Computed values

According to r²SCAN+U+rVV10, FeTeBr7 (P1) has a sizes of spin moments (with spin-orbit coupling, Fe) of 3.85 μB.